DFT results

1. Mn<sub>2</sub>La<sub>2</sub>Si<sub>2</sub>C in C2/m, no. 12: r2SCAN meta-GGA g(E<sub>F</sub>) 0.47 per eV per atom
2. rhombohedral BiBaO<sub>3</sub> in R-3, no. 148, [0001], [11-20] shear strain component = +2.4%: HSE06 hybrid DFT shearing stress 0.843 GPa
3. cesium lead tin sulfide (Cs<sub>2</sub>PbSn<sub>2</sub>S<sub>4</sub>) in C2/m, no. 12: r2SCAN+rVV10 shifted to the HSE06 gap refractive index at 589 nm normal to the ab plane 2.65, n<sub>a</sub>(589 nm) 2.77, refractive index for 589 nm light polarised parallel to the b-axis 3.88
4. bixbyite Gd<sub>2</sub>O<sub>3</sub>(110) covered by cubic Cu<sub>3</sub>Au(110): r2SCAN+rVV10 minimum distance across the interface d<sub>min</sub> 1.92 Å, interfacial dipole shift 2.22 eV
5. cesium sodium plutonium fluoride (CsNaPuF<sub>6</sub>) in P-31c, no. 163: r2SCAN meta-GGA net magnetization 0.23 T
6. intermetallic Hf<sub>3</sub>Co<sub>2</sub>Au in P4/mmm, no. 123: r2SCAN meta-GGA ρλ along the worst axis 84.8 ×10⁻¹⁶ Ω m²
7. CrTiF5 in C2/m: r2SCAN+U and HSE06 (remark: has imaginary modes) low-frequency dielectric constant 5.5
8. h-BN in P6<sub>3</sub>/mmc, no. 194, point defect Zn<sub>i</sub>: HSE06 hybrid DFT (2+/+) charge transition level above the VBM 2.33 eV, (2+/+) charge transition level below the CBM 3.19 eV, (+/0) charge transition level above the VBM 2.93 eV, (+/0) charge transition level below the CBM 2.59 eV, (0/-) charge transition level above the VBM 5.37 eV, (0/-) charge transition level below the CBM 0.15 eV
9. titanium fluoride (TiF<sub>3</sub>) in C2/c, no. 15: r2SCAN+U electron effective mass 2.60 m_0
10. GaNi<sub>6</sub>Ge<sub>2</sub>Sb in Pmc2<sub>1</sub>, no. 26: r2SCAN meta-GGA mean atomic volume 13.2 Å³ per atom
11. intermetallic Ba<sub>2</sub>MgAu<sub>3</sub>In<sub>4</sub> in P-4m2, no. 115: r2SCAN meta-GGA ρλ along the worst axis 26.7 ×10⁻¹⁶ Ω m²
12. MnScInBr6 in P312: r2SCAN+U+rVV10 electron occupation of the 4p subshell per bromine atom 5.5, Br 4p-band center vs. VBM (occupied states) -2.78 eV
13. zinc iron tin fluoride (ZnFeSnF<sub>6</sub>) in C2, no. 5: r2SCAN+U mean atoms-in-molecules (AIM) charge on Zn 1.51 e, mean atoms-in-molecules (AIM) charge on Fe 1.59 e, mean atoms-in-molecules (AIM) charge on Sn 1.70 e, mean atoms-in-molecules (AIM) charge on F -0.80 e
14. Na<sub>4</sub>MgS<sub>6</sub>C<sub>6</sub>N<sub>6</sub> in P-31c, no. 163: r2SCAN meta-GGA bulk modulus B<sub>0</sub> 14 GPa
15. C<sub>14</sub>H<sub>11</sub>NO<sub>3</sub>S in P-1, no. 2: r2SCAN+rVV10 ΔE<sub>hull</sub> 218 meV per atom, atomization energy per atom 5.19 eV per atom, ρ<sub>calc</sub> 1.55 g/cc
16. C<sub>12</sub>H<sub>22</sub>ClNO<sub>4</sub> in P2<sub>1</sub>, no. 4: r2SCAN+rVV10 mean atomic volume 8.1 Å³ per atom